First-principles data

At the SevenNet-l3i5 (machine-learned potential) level, tetragonal Hf₃PtCu₂ (P4/mmm) shows a lowest optical phonon at the zone centre (negative if imaginary) of 50.77 cm⁻¹.

According to DFT-PBEsol, rhombohedral InGa₄As₂P₃ (R3m) has a lowest optical phonon at the zone centre (negative if imaginary) of 43.21 cm⁻¹.

According to GAM, CuAlS2 (P63/mmc) (+1.2% uniaxial strain along [11-20]) has a lowest optical phonon at the zone centre (negative if imaginary) of 25.68 cm⁻¹, a mean electronic relative permittivity of 6.087 and a long-wavelength refractive index (mean over directions) of 2.467. In the lab, unstrained CuAlS2 (chalcopyrite, I-42d) shows a refractive index of 2.4.

According to MACE-MPA-0 (machine-learned potential), hexagonal Ca₂PdAuP₂ (P6̄m2) has a lowest optical phonon at the zone centre (negative if imaginary) of 62.89 cm⁻¹.